DFT results

RbAgO (space group I4/mmm, #139)
functional: r²SCAN
energy above hull (E$_{hull}$): 0.0 meV atom⁻¹
atomisation energy per atom: 3.01 eV/atom
D$_{calc}$: 4.76 g/cm3

Nd$_3$Au$_3$Bi$_4$ (space group I$\bar{4}$3d, #220), 600 K
functional: r2SCAN+rVV10
phonon frequency at which cumulative κ$_{lat}$ reaches 50% of the total: 24 1/cm
phonon frequency at which cumulative κ$_{lat}$ reaches 90% of the total: 55 1/cm

La$_2$Y$_4$Li$_5$Ag (space group I4/mmm, #139)
functional: vdW-DF2
D(E) averaged from about 0.4 eV below to about 0.4 eV above E$_F$: 1.229 states/eV per atom

CsLaZnTe$_3$ (space group Cmcm, #63), valence-band holes
functional: r2SCAN + spin-orbit coupling
(S²σ/τ)_max at T = 300 K: 6.0 ×10¹⁰ W/(m K² s)
(S²σ/τ)_max at T = 600 K: 14 ×10¹⁰ W/(m K² s)
(S²σ/τ)_max at T = 900 K: 20 ×10¹⁰ W/(m K² s)